compound & symmetry & functional & result \\
\hline
AsTe & F-43m & r2SCAN+D3(BJ) & cell volume V (Z = 4) 280.3 Å³ \\
Ba2Ta5O9 & P4/mmm & DFT (r2SCAN) & cell volume V 212.3 Å³; number of formula units Z 1 \\
ZrPtNi2Si4 & Pm & PET-OMat-S (machine-learned potential) & cell volume V (8 atoms) 118.4 Å³; volume per atom 14.80 Å³ \\
Th3Al2 & P4/mbm & DFT (r2SCAN) & cell volume V (Z = 2) 281.3 Å³; volume per atom 28.13 Å³ \\
Sr2CrOsO6 & Fm-3m & r2SCAN+U & cell volume V 476.8 Å³; number of atoms in the cell 40 \\
HoRu2Ge2 & I4/mmm & PET-OMat-S (machine-learned potential) & cell volume V (Z = 2) 178.2 Å³; volume per atom 17.82 Å³ \\
AgGaSSe & C2/m & r2SCAN+rVV10 & cell volume V 371.7 Å³; number of atoms in the cell 16; volume per atom 23.23 Å³ \\
thallium hexafluoroantimonate (TlSbF6) & R-3 & MS2 & cell volume V (hexagonal axes, 24 atoms) 377.5 Å³ \\
Zr2Te & P4/nmm & r2SCAN+rVV10 & cell volume V 146.9 Å³; number of atoms in the cell 6 \\
Nb3ZnPt4 & I4/mmm & hybrid DFT (HSE06) & cell volume V (16 atoms) 251.0 Å³ \\
Mg4PdAg2 & R-3m & DFT-PBEsol & cell volume V (hexagonal axes, Z = 3) 395.0 Å³; volume per atom 18.81 Å³ \\
CaIn7 & Fm-3m & DFT (r2SCAN) & cell volume V 837.1 Å³; number of formula units Z 4 \\